1. 1T-NbSe2 (P-3m1): HSE06+D3(BJ) conventional cell volume 59.84 Å³, number of formula units Z 1
2. SeO2 (P2_12_12_1): rVV10 conventional cell volume (12 atoms) 179.1 Å³
3. CsK2AcI6 (R3): r²SCAN+rVV10 conventional cell volume (hexagonal axes, 30 atoms) 1556 Å³
4. RbCuMnF6 (P-4m2): r²SCAN+U conventional cell volume (Z = 2) 252.4 Å³, volume per atom 14.02 Å³
5. Co2PdNi2 (C2/m): EAM (force field) conventional cell volume 119.3 Å³, number of atoms in the cell 10
6. GaAl3P2As2 (Pmm2): DFT-HSE06 conventional cell volume (8 atoms) 172.5 Å³
7. Ni2ZnGe (P4/mmm): N12 conventional cell volume (Z = 1) 47.09 Å³
8. L12 VPd3: revPBE conventional cell volume (Z = 1) 60.36 Å³